Computed values

compound  symmetry  theory  result
monoclinic MgMnMo2N4  P2/c  r²SCAN  electron band mass 2.10 m_e
tetragonal Lu2Mo3O12  P-421m  r2SCAN shifted to the HSE06 gap  direct absorption onset at α = 1 μm⁻¹ 5.16 eV; calculated absorption edge offset above E_g 0.17 eV; direct absorption onset at α = 10 μm⁻¹ 5.50 eV; direct optical absorption coefficient α at λ = 589 nm 0.00 per μm; ideal solar cell efficiency η (thickness L = 0.5 μm, direct absorption) 0.0 %
La4Cu2In5  P2/m  r²SCAN  EFG tensor eigenvalue V_zz for Cu 4.48 ×10²¹ V/m²; electric field gradient asymmetry η at the copper nucleus 0.79; modulus of the copper nuclear quadrupole coupling e²Qq/h 23.8 MHz; highest nuclear quadrupole resonance frequency of copper 13.1 MHz
orthorhombic HfCu2Au  Pmmn  r²SCAN  ρ × λ (worst axis) 17.4 ×10⁻¹⁶ Ω m²